First-principles data

## TmPtP [P-6m2]
r2SCAN results
remark: other calculations of this phase find no net moment
magnetic moment: 1.62 μB/formula unit

## Rh5B4 [P63/mmc]
r2SCAN results
magnetic moment: 0.00 μB/formula unit

## CsHf5Zr2N8 [R-3m]
r2SCAN results
magnetic moment: 0.00 μB/formula unit

## InSbF6 [R-3]
r2SCAN results
magnetic moment: 0.00 μB/formula unit

## Y8Ru3Pt21 [Fm-3m]
r2SCAN results
remark: the magnetic order is undecided
magnetic moment: 1.29 μB/formula unit

## RhPd7 [Fm-3m]
r2SCAN results
magnetic moment: 4.30 μB/formula unit

## LuFe2 [Fd-3m]
PBE results
magnetic moment: 2.86 μB/formula unit

## Rb2Si2O5 (rubidium disilicate) [R-3]
r2SCAN results
magnetic moment: 0.00 μB/formula unit

## Li2AuAlP2 [Ibam]
r2SCAN+rVV10 results
magnetic moment: 0.00 μB/formula unit

## Cs3Rh6Bi2As4 [I4/mmm]
r2SCAN results
magnetic moment: 0.00 μB/formula unit

## MoAl4 [Immm]
PBEsol results
magnetic moment: 0.40 μB/formula unit

## Ca3ScAlSb4 [P21]
r2SCAN results
magnetic moment: 0.00 μB/formula unit